Simulation summary

compound & symmetry & functional & remark & magnetization M [μB/atom] \\
\hline
Sc$_4$TiP$_5$ & P6$_3$/mmc, hexagonal & r²SCAN & the magnetic order is undecided & 0.04 \\
RbTlMn$_3$Te$_4$ & Pbam, orthorhombic & r²SCAN+rVV10 & - & 0.00 \\
Pu4BiSb3 & Pm-3m & rVV10 & - & 2.52 \\
LiBe4H4(BH4)5 & P-4 & r²SCAN & - & 0.00 \\